Calculated properties

Crystal, Symmetry, Case, Functional, Remark, "Near-Fermi-level density of states (DOS, window half-width ≈ 0.2 eV) [states/eV per atom]", Maximum spin magnetic moment on a single atom [Bohr magnetons]
Mn1 Ni3, I4/mmm, "(100) face, 3.5 Å film", PBEsol, not the ground state, 1.241, 3.745